* La5Mo2O12 in P1, (010) surface, ending in 2 La over 4 O, from the bulk band edges: HSE06 surface ionization energy 2.34 eV
* As-Te-Sb-Se glass (26 at.% Te, 24 at.% Sb and 20 at.% Se, balance As): r²SCAN+rVV10 (remark: a learned potential made the glass; its conductivities tend to be high) Cahill-Pohl minimum thermal conductivity at 300 K 0.26 W/(m K), Cahill-Pohl minimum thermal conductivity at high temperature 0.26 W/(m K), longitudinal speed of sound 2.27 km/s, transverse speed of sound 1.22 km/s
* monoclinic O₆SeSr₃ in P2₁/c, no. 14, electron carriers: r²SCAN + spin-orbit coupling Seebeck coefficient at 900 K (doping 1e+18 per cm³) -712 μV/K, Seebeck coefficient at 900 K (doping 1e+19 per cm³) -514 μV/K, Seebeck coefficient at 900 K (doping 1e+20 per cm³) -320 μV/K, Seebeck coefficient at 900 K (doping 1e+21 per cm³) -144 μV/K
* Sc3Cu4Sn2Si2 in Immm: r2SCAN volume 16.8 Å³ per atom